| formula | symmetry | method | result |
|---|---|---|---|
| Rh3Co4 | R3m | MACE-MPA-0 (machine-learned potential) | unit cell volume (hexagonal axes) 266.3 Å³; number of atoms in the cell 21; volume per atom 12.68 Å³ |
| Al2S3 | Imm2 | DFT (PBEsol) | unit cell volume 213.4 Å³; number of atoms in the cell 10 |
| ZnHf2O5 | Cmcm | MACE-MPA-0 (machine-learned potential) | unit cell volume 440.2 Å³; number of formula units Z 4 |
| Ni3AuSn2 | P6_3/mmc | MACE-MPA-0 (machine-learned potential) | unit cell volume 203.6 Å³; number of atoms in the cell 12 |